formula  symmetry  method  result
Fr1 Hg1 Nd1 Po1 Te2  Cmcm, no. 63  r2SCAN+rVV10  unit cell volume 956.2 Å³; number of atoms in the cell 24
Li3Ta8Ir8Ga3Sn5  R3m  r²SCAN  unit cell volume (hexagonal axes, 81 atoms) 1408 Å³; volume per atom 17.38 Å³
rubidium rhodium arsenide RbRh2As2  I4/mmm, no. 139  r2SCAN+rVV10  unit cell volume 221.0 Å³; number of atoms in the cell 10
YNi2 intermetallic  Fd-3m, no. 227  PET-OMat-S (machine-learned potential)  unit cell volume (24 atoms) 367.5 Å³
C1 Hf1 N1 V1  I-4m2, no. 119  r²SCAN  unit cell volume (16 atoms) 169.6 Å³
Cs2UBr6  Fm-3m  GGA-PBEsol  unit cell volume 1333 Å³; number of atoms in the cell 36
Sr2Pt3CuAl4 intermetallic  P-4m2, no. 115  r²SCAN  unit cell volume 196.0 Å³; number of formula units Z 1
pentalithium aluminate  P2/m, no. 10  TPSS  unit cell volume 79.47 Å³; number of atoms in the cell 10
Mn3Rh  P-4m2  GGA-PBEsol  unit cell volume (Z = 1) 47.19 Å³
Hf5 N8 Si1  I-4, no. 82  GGA-PBE  unit cell volume 363.7 Å³; number of formula units Z 2
W7Co intermetallic  Cmmm, no. 65  MACE-MPA-0 (machine-learned potential)  unit cell volume (Z = 2) 248.6 Å³; volume per atom 15.54 Å³
Mg14CdPb intermetallic  P-3m1, no. 164  r²SCAN  unit cell volume 368.6 Å³; number of atoms in the cell 16
KFeO3  R-3  HSE  unit cell volume (hexagonal axes) 400.7 Å³; number of atoms in the cell 30
potassium sodium bismuth fluoride K2NaBiF6  Fm-3m, no. 225  r²SCAN  unit cell volume (40 atoms) 704.4 Å³
barium ruthenium oxide BaRu2O5  P63mc, no. 186  r²SCAN  unit cell volume (Z = 8) 828.2 Å³
potassium lanthanum indium iodide KLaIn4I8  I-4, no. 82  r2SCAN+rVV10  unit cell volume 1081 Å³; number of formula units Z 2
strontium vanadium oxide SrVO3  P21/m, no. 11  BEEF-vdW  unit cell volume 158.1 Å³; number of formula units Z 2
Ba1 Ge1 N2 O3 Y2  Fmmm, no. 69  PBE0  unit cell volume 986.4 Å³; number of formula units Z 8
CsCl-type RuSi  Pm-3m  GGA-PBE  unit cell volume (Z = 1) 25.40 Å³
Mn13Pt6Sb13  R3  r²SCAN  unit cell volume (hexagonal axes, Z = 3) 2068 Å³; volume per atom 21.54 Å³
Mg2HfGeSe6  R3  HSE  unit cell volume (hexagonal axes) 701.8 Å³; number of atoms in the cell 30
Fe3Ni intermetallic  Pm-3m, no. 221  EAM (force field)  unit cell volume 46.38 Å³; number of formula units Z 1
cesium thallium neptunium chloride CsTl2NpCl8  P-1, no. 2  r2SCAN+rVV10  unit cell volume 379.3 Å³; number of atoms in the cell 12
lutetium oxide bromide  P4/nmm, no. 129  r²SCAN  unit cell volume 121.9 Å³; number of atoms in the cell 6